Within hybrid DFT (HSE06), Nb replacing Mo in 3R-MoSe2 is found to have a transition level above valence band (0/-1) of 0.08 eV and a transition level below conduction band (0/-1) of 1.33 eV.
Within r2SCAN+rVV10, RbTlHg2Se4 in I222 is found to have a hole mass (along b) of 1.6 m_e, a hole mass (along a) of 1.8 m_e and a hole mass (along c) of 6.7 m_e.